DFT results

1. monoclinic ScAsO4 (scandium arsenate) (P2/c): DFT-r2SCAN formation energy -2.38 eV per atom